Simulation summary

compound, space group, functional, result
Sn₄C₉Si₃, P3m1, rVV10, unit-cell volume (Z = 1) 213.4 Å³
La4Zn2Mg, R-3m, r²SCAN+SOC, "unit cell volume (hexagonal axes, 21 atoms) 621.6 Å³"
MgCdZnTe₃, P6₃mc, DFT-r2SCAN, cell volume (Z = 2) 390.1 Å³
B2 ZrRu, Pm3̄m, LAK, unit cell volume (2 atoms) 36.24 Å³